PET-OMAD-S (machine-learned potential) predicts that Ta3In (P4/mmm) (+1.6% [001] uniaxial strain) has an energy relative to the unstrained cell of 2.001 meV/atom and a uniaxial stress, positive in tension of 2.112 GPa.

DFT-PBEsol gives Tl2PtBr5Cl (I4mm) (remark: doubtful) a mean electronic relative permittivity of 5.634 and a long-wavelength refractive index (mean over directions) of 2.374.

DD-r²SCANH+SOC predicts that Pb2CdS2Se (Imm2) (+1.5% shear strain between [001] and [100]) has a calculated band gap of 0.88 eV.

r²SCAN+rVV10 with HSE06 band edges gives R-3m RbHoO2(0001) on Pmmm KAuO2(011) (remark: 4f levels left out) a valence offset (film less substrate) of 1.59 eV and a conduction offset (film less substrate) of 3.75 eV.

r²SCAN+U predicts that Sr3Ti2TaO9 (P-3m1) has an elastic constant (C11) of 318 GPa, an elastic constant (C12) of 109 GPa, an elastic constant (C13) of 116 GPa, an elastic constant (C33) of 316 GPa, an elastic constant (C44) of 113 GPa and an elastic constant (C14) of -10.1 GPa.

DFT-r2SCAN gives Rb4LiMn3Br12 (Im-3m) a mean spins with what they induce (Mn) of 4.66 μB.

PBEsol+DMFT gives Pd incorporated on the Zr sublattice (PdZr) in Zr3O (R-3c) (1/24 substitution) a largest lasting moment of a d shell in the paramagnet of 0.031 μB and a largest instantaneous moment of a d shell of 0.805 μB.

r²SCAN+rVV10 gives P3121 IrGe4(0001) on Fm-3m K2S(111) (remark: this method failed a lab check: work of separation) a work of separation of 0.52 J/m².

AM05 predicts that TaP (Cmcm) has a density of states within about 0.2 eV of the Fermi level of 0.435 states/eV per atom and a mean Fermi velocity of 5.116 10⁵ m/s.

DFT-r2SCAN gives Na2LiAuSe2 (Ibam) a distance to the next valence band of 0.00 eV.

DFT-r2SCAN gives Heusler Co2MnSi (temp. 600 K) a cubic forces at classical thermal displacements percent of harmonic of 18, a four phonon percent of heat carrying phonons scattering of 15 and a tunnelling percent of conductivity of 2.

r²SCAN+rVV10 gives TiAl(110) deposited on RuS2(100) a shortest distance across of 2.30 Å and an interface dipole of -0.29 eV.

DFT-r2SCAN predicts that La4RhSn (C2/c) has an absorption of a small sphere in water (400 to 700 nm) of 16 μm²/μm³ and an absorption of a small sphere in water (700 to 1350 nm) of 5.1 μm²/μm³.

DFT-HSE06 gives trigonal LaSc3(BO3)4 (10-11) (terminated by O over O and Sc, from the bulk band edges) a surface ionization energy of 7.78 eV.

HSE06+SOC gives n-type carriers in ordered Sr0.5Ca0.5F2 (R-3m) a Seebeck coefficient at 300 K (doping 1e+18 per cm³) of -413 μV/K, a Seebeck coefficient at 300 K (doping 1e+19 per cm³) of -221 μV/K and a Seebeck coefficient at 300 K (doping 1e+20 per cm³) of -73 μV/K.

r²SCAN+U predicts that CuCr3(PO4)4 (Pm) (temp. 600 K) has a lattice thermal conductivity within one 100 nm grain (a) of 3.8 W/(m K), a lattice thermal conductivity within one 100 nm grain (b) of 4.2 W/(m K) and a lattice thermal conductivity within one 100 nm grain (c) of 3.5 W/(m K).